DFT results

Calculations on Co2Cu2InAl (P-6m2) with PET-OMat-S (machine-learned potential) yield a unit cell volume of 80.81 Å³ and a number of atoms in the cell of 6.

Calculations on In1 S6 Sb2 Sc1 (R3m, no. 160) with r2SCAN+rVV10 yield a unit cell volume (hexagonal axes, 30 atoms) of 695.0 Å³ and a volume per atom of 23.17 Å³.

Calculations on F1 Na3 Te1 (P63/mmc, no. 194) with r2SCAN yield a unit cell volume (20 atoms) of 410.2 Å³.

With r2SCAN, we obtain for Co1 Fe1 Zn2 Zr8 (I4/mmm, no. 139) a unit cell volume (Z = 2) of 467.0 Å³.